{"compound": "RuTaAs", "space_group": "F-43m, No. 216", "method": "r2SCAN+rVV10", "cell volume V [Å³]": 208.5, "number of atoms in the cell": 12}
{"compound": "Cd2AlNO2", "space_group": "Cmc21", "method": "DFT (r2SCAN)", "cell volume V (24 atoms) [Å³]": 332.0}